Calculated properties

| Crystal | Space group | Theory | Remark | Result |
|---|---|---|---|---|
| LiCrVO3 | C2/m | r2SCAN+U | - | net magnetic moment 0.00 μB/formula unit |
| Ru3NbN4 | Pm-3m | r2SCAN meta-GGA | doubtful; another spin order may be lower | magnetic moment 2.25 μB per formula unit |
| RhTi3Se6 | R-3 | r2SCAN meta-GGA | - | total spin moment 0.00 μB/formula unit |
| TiFe2Sn3Bi | Pnma | DFT (PBE) | - | total magnetic moment 0.00 μB/formula unit |
| V2MoB6 | P6/mmm | r2SCAN meta-GGA | - | magnetic moment per formula unit 0.00 μB |
| CaFe2ZrO6 | C2/c | r2SCAN meta-GGA | - | magnetic moment 0.00 μB/formula unit |
| V7S8 | P-1 | r2SCAN meta-GGA | - | net moment 2.99 μB/formula unit |
| AgMoF8 | P4/n | r2SCAN+U | the magnetic order is undecided | total magnetic moment 1.0 μB per formula unit |
| NaBa2LaPt2Zn2C12 | P-3m1 | r2SCAN+rVV10 | - | total spin moment 0.00 μB/formula unit |
| Li2SrCd3 | P6/mmm | r2SCAN meta-GGA | - | magnetic moment 0.00 μB per formula unit |
| Rb2LiRuH6 | P-3m1 | r2SCAN meta-GGA | the magnetic order is undecided | net magnetic moment 1.0 μB/formula unit |
| Hf5Mn4Ru | P4/mmm | DFT (PBEsol) | another spin order may be lower | magnetic moment per formula unit 2.56 μB |
| Cu3In | P63/mmc | DFT (PBEsol) | - | net magnetic moment 0.00 μB per formula unit |
| NaBeAs | Pnma | HSEsol | - | magnetic moment 0.00 μB per formula unit |
| LaFePtSn2 | I-4m2 | DFT (PBEsol) | another spin order may be lower | magnetic moment 2.61 μB/formula unit |
| Hf(SO4)2 | P-3m1 | optB86b-vdW | - | magnetic moment 0.00 μB/formula unit |
| FeCoPtNi | Pmm2 | r2SCAN meta-GGA | another spin order may be lower | magnetic moment 6.0 μB/formula unit |
| FeCoPdNi | Pmmm | DFT (PBE) | another spin order may be lower | total magnetization 5.59 μB per formula unit |
| HfBeBi | Cmcm | r2SCAN+rVV10 | - | total spin moment per formula unit 0.00 μB |
| Ba4CuTa3O12 | Cm | r2SCAN meta-GGA | - | net moment per formula unit 0.00 μB |
| Li3CuS2 | Ibam | DFT (PBE) | - | magnetic moment per formula unit 0.00 μB |
| MnCr2Se4 | Fd-3m | r2SCAN meta-GGA | - | total spin moment 11.00 μB per formula unit |
| CsLiHfSe3 | Cmcm | r2SCAN+rVV10 | - | total magnetic moment per formula unit 0.00 μ_B |
| NaLiSi2O5 | C2221 | r2SCAN meta-GGA | - | total spin moment 0.00 μB per formula unit |
| Bi2RuFeO6 | R3 | HSEsol | doubtful; another spin order may be lower | total magnetization 4.0 μB per formula unit |
| YAlSeO6 | P312 | r2SCAN meta-GGA | - | total magnetic moment per formula unit 0.00 μB |
| In4SbTe3 | I4/mmm | r2SCAN+rVV10 | - | magnetic moment 0.00 μB per formula unit |
| NdCoRuSi2 | I-4m2 | r2SCAN meta-GGA | 4f moments left out | magnetic moment per formula unit 0.00 μB |
| Ba2RhPdI | P-6m2 | r2SCAN+rVV10 | - | total spin moment per formula unit 0.00 μB |
| EuHfS3 | Pnma | HISS | other calculations of this phase find no net moment | magnetic moment 7.0 μB per formula unit |
| Cs2SiF6 | Fm-3m | r2SCAN+rVV10 | - | total magnetic moment 0.00 μB/formula unit |
| CsKPdC2 | P41212 | DFT (PBEsol) | - | total magnetization 0.00 μB per formula unit |